Computed values

We ran r²SCAN+U shifted to the HSE06 gap on V$_2$ScO$_6$ in Cm and found that its refractive index at long wavelengths is 2.30, its electronic permittivity is 5.30, its refractive index at 589 nm is 2.47, its birefringence at long wavelengths is 0.214, its birefringence at 589 nm is 0.370 and its onset of direct absorption at 1 per μm is 2.39 eV. When wolframite-type NiMoO4 in P2/c (at 300 K) is calculated with r²SCAN+U, the lattice thermal conductivity is 8.6 W/(m K), the isotopically pure lattice thermal conductivity is 8.8 W/(m K), the lattice thermal conductivity in 100 nm grains is 6.2 W/(m K), the lattice thermal diffusivity is 3.0 mm²/s, the isochoric heat capacity is 2.88 MJ/(m³ K) and the heat capacity weighted anharmonic linewidth percent of frequency is 1.9. When Cr$_{23}$C$_6$ in Fm$\bar{3}$m is calculated with r2SCAN meta-GGA, the mean on site force constant (Cr) is 205 N/m and the mean on site force constant (C) is 197 N/m. When NbTmO$_4$ in C2/c is calculated with r2SCAN meta-GGA (remark: 4f levels left out), the calculated band gap is 4.10 eV. We ran r2SCAN meta-GGA on SnGa$_4$Zn$_2$ in C2/m and found that its states at the Fermi level is 0.30 per eV per atom. When SnK$_2$AsH in P2$_1$/m is calculated with r²SCAN+rVV10, the electrons per atom (filled shells, K 3p) is 6.0, the band centre from the valence band top (filled shells, K 3p) is -14.86 eV, the electrons per atom (filled shells, Sn 5s) is 1.5, the band centre from the valence band top (filled shells, Sn 5s) is -6.94 eV, the electrons per atom (filled shells, Sn 5p) is 2.6 and the electrons per atom (filled shells, As 4s) is 1.7. When Ga$_3$Ru$_4$Sc in Pmmm is calculated with r2SCAN meta-GGA, the states at the Fermi level per eV per atom of its element (Sc 3d) is 0.13, the states at the Fermi level per eV per atom of its element (Ru 4d) is 1.00, the states at the Fermi level per eV per atom of its element (Ga 4s) is 0.017 and the states at the Fermi level per eV per atom of its element (Ga 4p) is 0.14. When an interstitial H atom in AlPd$_2$ in Pnma is calculated with r2SCAN meta-GGA, the binding energy of one added H atom is -0.42 eV, the volume that one added H atom takes up is 3.1 Å³ and the change of the cell's net moment with one H atom added is 0.00 μB. We ran r2SCAN meta-GGA on Ca2Pd4Sn3Ge in P-4m2 and found that its colour CIELAB (L*) is 86, its colour CIELAB (a*) is -2, its colour CIELAB (b*) is 20 and its colour CIELAB (C*) is 20. When Zr$_4$C$_3$P in P6$_3$/mmc is calculated with r2SCAN meta-GGA, the electrons per atom (filled shells, Zr 4d) is 2.8, the electrons per atom (filled shells, C 2p) is 3.3, the band centre from the Fermi level (filled shells, C 2p) is -2.92 eV, the electrons per atom (filled shells, P 3p) is 3.8 and the band centre from the Fermi level (filled shells, P 3p) is -3.14 eV. When ZnPd$_2$Ti in I4/mmm is calculated with r2SCAN meta-GGA, the nearest neighbours (Pd–Zn) is 2.71 Å and the nearest neighbours (Ti–Pd) is 2.71 Å. When GaInTeO$_6$ in P$\bar{3}$1c (absolute temperature 300 K) is calculated with r2SCAN meta-GGA, the cubic forces at classical thermal displacements percent of harmonic is 13, the four phonon percent of heat carrying phonons scattering is 3 and the tunnelling percent of conductivity is 3. We ran r2SCAN meta-GGA on the crystalline HfTi/amorphous ZrO$_2$ interface, interfacial oxygen 2 nm⁻² (remark: a learned potential made the glass) and found that its work function of the parted electrode is 3.932 eV and its unrelaxed work of separation is 4.357 J/m². We ran GW (G0W0@r²SCAN) on ordered Mg$_{0.8}$Zn$_{0.2}$S in R3m and found that its calculated smallest direct gap is 4.467 eV. When Zr3Ni4Sb2As2 in I-42m (at 600 K) is calculated with r2SCAN meta-GGA, the cubic forces at classical thermal displacements percent of harmonic is 19, the four phonon percent of heat carrying phonons scattering is 8 and the tunnelling percent of conductivity is 7. When V$_3$O$_5$ in P$\bar{1}$ is calculated with r²SCAN+U, the bulk over shear modulus is 2.29, the longitudinal sound speed is 8.43 km/s, the transverse sound speed is 4.43 km/s, the mean sound speed is 4.96 km/s, the Debye temperature is 678 K and the minimum lattice thermal conductivity is 2.0 W/(m K).